{"compound": "Ir2Si on GaN(10-10)", "method": "DFT-r2SCAN", "interfacial energy γ [J/m2]": 1.13}
{"compound": "TaSi2–CdSe(10-10) interface", "method": "DFT-r2SCAN", "interfacial energy γ [J/m2]": 1.76}
{"compound": "Zr3In–4H-SiC(0001) interface", "method": "DFT-r2SCAN", "interfacial energy γ [J/m2]": 0.29}
{"compound": "Mo2B–AlGaN2(0001) interface", "method": "DFT-r2SCAN", "interfacial energy γ [J/m2]": 2.50}